Computed values

When tetragonal lead titanate is calculated with r2SCAN+U with the gap of HSE06, with independent particles, the extinction coefficient k of the film at 248 nm is 0.88 and the thin-film refractive index (n) at λ = 248 nm is 3.20.

When Ir15PtBi12Sb5S15 (R3, No. 146) is calculated with r2SCAN+rVV10 with the gap of HSE06, with independent particles, the extinction coefficient k of the film at 248 nm is 2.60 and the thin-film refractive index (n) at λ = 248 nm is 2.96.